DFT results

r2SCAN + SOC run on CaMgSn (Pnma) (remark: The undoped crystal's own electrons and holes change the coefficient by 10 μV/K or more up to 10²⁰ per cm³ at 300 K, up to 10²⁰ at 600 K and up to 10²⁰ at 900 K, and the second set's often at heavier doping and lower temperature too. Those values, of which some even have their sign reversed, hang on the overlap, and on giving electrons and holes the same relaxation time. r2SCAN can close a real gap. HSE06 gives these bands no gap) finished: intrinsic S at T = 300 K (DOS scattering model) = 45 μV K⁻¹, intrinsic S at T = 600 K (DOS scattering model) = 41 μV K⁻¹, intrinsic S at T = 900 K (DOS scattering model) = 35 μV K⁻¹
PET-OMAD-S (machine-learned potential) run on Al₅Rh₂Ta (Cm) finished: wavenumber of the lowest-lying optical phonon at the Brillouin zone centre (negative if imaginary) = 53.87 cm⁻¹
RPA+ on r2SCAN's orbitals run on 4H-SiC, P hopping between interstitial positions, q = +3 (remark: this method missed its lab check) finished: migration barrier in the (0 0 1) plane = 1.51 eV
r2SCAN run on Nb₂BaNaO₆ (P4/mmm) finished: shear modulus G = 108 GPa, modulus of elasticity in tension = 272 GPa
r2SCAN+U run on Pu₃NaCs₄O₁₂ (I4/m) finished: occupation n_5p per Cs atom = 5.9, occupied Cs 5p band center relative to the valence band maximum = -6.45 eV, occupation n_6d per Pu atom = 1.6, occupied Pu 6d band center relative to the valence band maximum = -3.58 eV, occupation n_5f per Pu atom = 4.8, occupied Pu 5f band center relative to the valence band maximum = -2.07 eV
r2SCAN run on InZn₂SbO₆ (R3) finished: atomic volume = 11.3 A^3/atom
DD-r2SCANH run on MgCa₂Te₃ (P-3m1) finished: calculated energy gap = 2.88 eV
r2SCAN+SOC run on InPd₂Hf (P4/mmm), +1.6% biaxial strain parallel to (001) finished: atomic volume = 18.3 A^3/atom